Reported measurements

UCd11 (low-temperature C/T) | measured | Sommerfeld coefficient 840 mJ/(mol K²)
UIr2 | measured | Sommerfeld coefficient 51.9 mJ/(mol K²)
Zn (P63/mmc, hcp, approximate) | measured | Sommerfeld coefficient 0.62 mJ/(mol K²)
YBa2Cu3O7 (ceramic, normal state, from electronic specific heat above Tc up to 300 K) | measured | Sommerfeld coefficient 21 mJ/(mol K²)